AgNb3O8 in Ibam; r2SCAN meta-GGA; EFG Vzz (Ag): 4.56 ×10²¹ V/m²; asymmetry parameter of the electric field gradient at Ag: 0.59
PaNbVO6 in No. 163; r²SCAN+U; EFG Vzz (Nb): 0.25 ×10²¹ V/m²; asymmetry parameter of the electric field gradient at Nb: 0.00; abs(CQ) for Nb: 1.96 MHz; highest Nb NQR frequency: 0.326 MHz; EFG Vzz (V): -0.014 ×10²¹ V/m²; asymmetry parameter of the electric field gradient at V: 0.00
CaRh3O4 in Pm-3n; r2SCAN meta-GGA; EFG Vzz (Ca): 0.00 ×10²¹ V/m²; EFG Vzz (O): -8.88 ×10²¹ V/m²; asymmetry parameter of the electric field gradient at O: 0.00; abs(CQ) for O: 5.50 MHz; highest O NQR frequency: 1.65 MHz
RhPt2Bi4 in No. 12; r2SCAN meta-GGA; EFG Vzz (Rh): -1.78 ×10²¹ V/m²
TaNb14Pt in No. 65; r2SCAN meta-GGA; EFG Vzz (Ta): 24.7 ×10²¹ V/m²; asymmetry parameter of the electric field gradient at Ta: 0.25; abs(CQ) for Ta: 1893 MHz; highest Ta NQR frequency: 403 MHz
KLiNp2Cl8 in No. 2; r²SCAN+U; EFG Vzz (K): -1.66 ×10²¹ V/m²; asymmetry parameter of the electric field gradient at K: 0.22; abs(CQ) for K: 2.41 MHz; highest K NQR frequency: 1.22 MHz; EFG Vzz (Li): 0.118 ×10²¹ V/m²; asymmetry parameter of the electric field gradient at Li: 0.23
tricalcium tellurate (Ca3TeO6) in No. 146; r2SCAN meta-GGA; EFG Vzz (Te): 0.21 ×10²¹ V/m²; asymmetry parameter of the electric field gradient at Te: 0.00
Pb2UO2(PO4)2 in No. 2; r2SCAN meta-GGA; EFG Vzz (U): 91.6 ×10²¹ V/m²; asymmetry parameter of the electric field gradient at U: 0.23